formula, symmetry, functional, result
L12 MnPt₃, -, AM05, volume of the conventional unit cell 57.64 Å³; number of formula units Z 1; volume per atom 14.41 Å³
MnNi₆Pd, No. 123, r2SCAN, unit-cell volume 92.15 Å³; number of formula units Z 1; volume per atom 11.52 Å³